[r2SCAN + spin-orbit coupling] RhSbS (No. 198) (remark: The undoped crystal's own electrons and holes change the coefficient by 10 μV/K or more up to 10¹⁸ per cm³ at 900 K, and the second set's often at heavier doping and lower temperature too. Those values hang on the gap, and on giving electrons and holes the same relaxation time. r2SCAN usually makes a gap too narrow. HSE06 gives these bands a gap of 1.43 eV): undoped Seebeck coefficient at 600 K in the density-of-states scattering model = 798 μV K⁻¹, undoped Seebeck coefficient at 900 K in the density-of-states scattering model = 486 μV K⁻¹
[r2SCAN + spin-orbit coupling] YNbPd2Sn2 (No. 31) (remark: The undoped crystal's own electrons and holes change the coefficient by 10 μV/K or more up to 10¹⁹ per cm³ at 600 K and up to 10²⁰ at 900 K, and the second set's often at heavier doping and lower temperature too. Those values, of which some even have their sign reversed, hang on the gap, and on giving electrons and holes the same relaxation time. HSE06 gives these bands a gap of 0.54 eV): undoped Seebeck coefficient at 300 K in the density-of-states scattering model = -162 μV K⁻¹, undoped Seebeck coefficient at 600 K in the density-of-states scattering model = -147 μV K⁻¹, undoped Seebeck coefficient at 900 K in the density-of-states scattering model = -123 μV K⁻¹
[r2SCAN + spin-orbit coupling] BaMg5Si3 (No. 63) (remark: The undoped crystal's own electrons and holes change the coefficient by 10 μV/K or more up to 10¹⁹ per cm³ at 300 K, up to 10²⁰ at 600 K and up to 10²⁰ at 900 K, and the second set's often at heavier doping and lower temperature too. Those values, of which some even have their sign reversed, hang on the overlap, and on giving electrons and holes the same relaxation time. r2SCAN can close a real gap. HSE06 gives these bands a gap of 0.07 eV): undoped Seebeck coefficient at 300 K in the density-of-states scattering model = 8 μV K⁻¹, undoped Seebeck coefficient at 600 K in the density-of-states scattering model = -10 μV K⁻¹, undoped Seebeck coefficient at 900 K in the density-of-states scattering model = -16 μV K⁻¹
[HSE06 + spin-orbit coupling] GaAl4Sb5 (Imm2): undoped Seebeck coefficient at 900 K in the density-of-states scattering model = 238 μV K⁻¹
[HSE06 + spin-orbit coupling] TlScSe2 (R-3m): undoped Seebeck coefficient at 600 K in the density-of-states scattering model = 739 μV K⁻¹, undoped Seebeck coefficient at 900 K in the density-of-states scattering model = 499 μV K⁻¹
[HSE06 + spin-orbit coupling] CdSnGeAsP (No. 1): undoped Seebeck coefficient at 300 K in the density-of-states scattering model = -73 μV K⁻¹, undoped Seebeck coefficient at 600 K in the density-of-states scattering model = -37 μV K⁻¹, undoped Seebeck coefficient at 900 K in the density-of-states scattering model = -19 μV K⁻¹
[HSE06 + spin-orbit coupling] Ag3AsO4 (C2/c): undoped Seebeck coefficient at 900 K in the density-of-states scattering model = -736 μV K⁻¹
[r2SCAN + spin-orbit coupling] BiIrS (No. 198) (remark: The undoped crystal's own electrons and holes change the coefficient by 10 μV/K or more up to 10¹⁹ per cm³ at 900 K, and the second set's often at heavier doping and lower temperature too. Those values hang on the gap, and on giving electrons and holes the same relaxation time. r2SCAN usually makes a gap too narrow. HSE06 gives these bands a gap of 1.20 eV): undoped Seebeck coefficient at 600 K in the density-of-states scattering model = 168 μV K⁻¹, undoped Seebeck coefficient at 900 K in the density-of-states scattering model = 155 μV K⁻¹